1. Ag3AsO4 in C2/c: r2SCAN mean Bader basin volume (Ag) 18.7 Å³, mean Bader basin volume (As) 7.7 Å³, mean Bader basin volume (O) 13.4 Å³
2. AlBMo MAB phase in Cmcm: r2SCAN + SOC (remark: The undoped crystal's own electrons and holes change the coefficient by 10 μV/K or more up to 10²¹ per cm³ at 300 K, up to 10²¹ at 600 K and up to 10²¹ at 900 K, and the second set's often at heavier doping and lower temperature too. Those values, of which some even have their sign reversed, hang on the overlap, and on giving electrons and holes the same relaxation time. r2SCAN can close a real gap. HSE06 gives these bands no gap) undoped Seebeck coefficient (c, 300 K) -12 μV/K, undoped Seebeck coefficient (c, 600 K) -16 μV/K, undoped Seebeck coefficient (c, 900 K) -15 μV/K
3. AlSiTe3 in C2/m, +1.5% biaxial strain in the (001) plane, other dimensions held: r2SCAN0 computed smallest direct gap 2.643 eV
4. LaPtGa intermetallic in P6₃/mmc: r2SCAN resistivity times mean free path along worst axis 14.8 ×10⁻¹⁶ Ω m²
5. mercury tetraborate (HgB₄O₇) in Pmn2₁, at 300 K: r2SCAN lattice thermal conductivity (a) 4.4 W/(m K), lattice thermal conductivity (b) 8.9 W/(m K), lattice thermal conductivity (c) 8.1 W/(m K)
6. SnGeO3 in R-3, at 600 K: r2SCAN+rVV10 cubic forces at classical thermal displacements percent of harmonic 19, four phonon percent of heat carrying phonons scattering 5, tunnelling percent of conductivity 4
7. LiCrCl₄ (lithium chromium chloride) in Imma: r2SCAN+U field gradient Vzz (Li) 0.101 ×10²¹ V/m², field gradient's asymmetry (Li) 0.12, quadrupole coupling size (Li) 0.097 MHz, highest NQR line (Li) 0.049 MHz, field gradient Vzz (Cr) -5.03 ×10²¹ V/m², field gradient's asymmetry (Cr) 0.16
8. In2SnO5 in Cmcm, In on Sn's site: HSE06 transition level above valence band (+2/+1) 0.57 eV, transition level below conduction band (+2/+1) 2.35 eV, transition level above valence band (+1/-1) 1.17 eV, transition level below conduction band (+1/-1) 1.75 eV